Simulation summary

Compound & Symmetry & Theory & Result \\
\hline
tetragonal HfTi2N3 & I4/mmm & DFT-r2SCAN & unit cell volume 124.1 Å³; number of formula units Z 2; volume per atom 10.34 Å³ \\
tetragonal Li2SrTiS4 & I-42m & DFT-r2SCAN & conventional cell volume (Z = 2) 345.1 Å³ \\
α-sodium cobalt oxide & - & DFT-PBEsol & cell volume (hexagonal axes, 12 atoms) 111.3 Å³; volume per atom 9.273 Å³ \\
CuAu-ordered Ga2PAs & P-4m2 & revPBE & unit-cell volume (4 atoms) 92.08 Å³ \\
TmLuCl6 & C2 & DFT-r2SCAN & unit-cell volume 487.4 Å³; number of atoms in the cell 16 \\
tetragonal hafnium germanate & I-4m2 & PET-MAD-S 1.6 (machine-learned potential) & volume of the unit cell (Z = 2) 147.1 Å³ \\
rhombohedral Li2MgB4 & R-3m & DFT-r2SCAN & cell volume (hexagonal axes, Z = 3) 231.4 Å³ \\
orthorhombic Cs2MgIBr3 & Immm & DFT-PBEsol & volume of the unit cell 541.4 Å³; number of formula units Z 2 \\
tetragonal ZrPd2 & I4/mmm & DFT-r2SCAN & cell volume (6 atoms) 103.0 Å³; volume per atom 17.17 Å³ \\
θ-tantalum(III) nitride & P-6m2 & DFT-PBEsol & unit cell volume 21.31 Å³; number of formula units Z 1 \\
tetragonal Cs2AgCdCl6 & I4/mmm & DFT-r2SCAN & cell volume V 582.6 Å³; number of atoms in the cell 20 \\
half-Heusler HfCoSb & F-43m & rev-vdW-DF2 & volume of the unit cell 219.5 Å³; number of formula units Z 4 \\
diamond (carbon) & - & DFT-r2SCAN & unit cell volume 45.12 Å³; number of atoms in the cell 8; volume per atom 5.640 Å³ \\
monoclinic tin(II) sulfate & P21/m & r2SCAN+rVV10 & unit cell volume (12 atoms) 174.2 Å³ \\
TiWAl & Fmm2 & DFT-PBE & unit cell volume 579.1 Å³; number of atoms in the cell 36; volume per atom 16.09 Å³ \\
hexagonal MoSiC2 & P63mc & PW91 & unit cell volume 94.10 Å³; number of atoms in the cell 8; volume per atom 11.76 Å³ \\
Hf2ZrSiC4 & P3m1 & DFT-PBEsol & volume of the unit cell 114.9 Å³; number of formula units Z 1 \\
rhombohedral Ba2Ni9B6 & R-3m & DFT-r2SCAN & conventional cell volume (hexagonal axes, 51 atoms) 621.2 Å³ \\
Nb4Rh & R-3m & optB86b-vdW & cell volume V (hexagonal axes) 256.3 Å³; number of formula units Z 3 \\
W4PtGaS8 & F-43m & DFT (LDA) & volume of the unit cell 987.8 Å³; number of atoms in the cell 56 \\
monoclinic cesium bisulfide & P21/m & HSE12 & unit cell volume (6 atoms) 190.1 Å³ \\
orthorhombic La2YRhO6 & Pmc21 & DFT-r2SCAN & cell volume V 1116 Å³; number of formula units Z 8; volume per atom 13.95 Å³ \\
orthorhombic SnSi6C7 & Imm2 & GFN1-xTB (tight binding) & conventional cell volume (28 atoms) 322.3 Å³; volume per atom 11.51 Å³ \\
orthorhombic vanadium hemicarbide & Pnma & SevenNet-l3i5 (machine-learned potential) & cell volume V (12 atoms) 132.4 Å³ \\
rhombohedral Hf2NbTi2C5 & R3m & MACE-MPA-0 (machine-learned potential) & cell volume (hexagonal axes) 342.6 Å³; number of atoms in the cell 30; volume per atom 11.42 Å³ \\
orthorhombic PtCo2As2 & Ibam & DFT-PBE & unit cell volume 292.6 Å³; number of formula units Z 4; volume per atom 14.63 Å³ \\
Ni2GaAl & P4/mmm & DFT-r2SCAN & unit cell volume 47.28 Å³; number of formula units Z 1 \\
orthorhombic potassium borofluoride & Cmcm & r2SCAN0 & conventional cell volume 371.8 Å³; number of formula units Z 4 \\
rhombohedral ScInN2 & R-3m & DFT-PBEsol & volume of the conventional unit cell (hexagonal axes) 284.2 Å³; number of atoms in the cell 24 \\
tetragonal TaW4Cr4 & I4/mmm & DFT-r2SCAN & unit-cell volume 255.8 Å³; number of formula units Z 2; volume per atom 14.21 Å³ \\
cubic Ti4CuTe8 & F-43m & DFT-PBEsol & volume of the unit cell (52 atoms) 1334 Å³ \\
In3NP2 & P3m1 & revTPSS & unit-cell volume 133.9 Å³; number of atoms in the cell 6 \\